HSE run on Mg3InO (Pm-3m) (remark: doubtful: it includes the strain energy of another functional's geometry) finished: E_f = -1.0 eV/atom
GGA-PBEsol run on fcc Cu finished: E_f = 0.0 eV/atom